Calculations on L12 FePt3 in Pm-3m with r2SCAN-L yield a volume of the unit cell (4 atoms) of 59.80 Å³.
Calculations on H2Si3CO5 in Cm with r2SCAN+rVV10 yield a volume of the unit cell of 664.4 Å³ and a number of atoms in the cell of 44.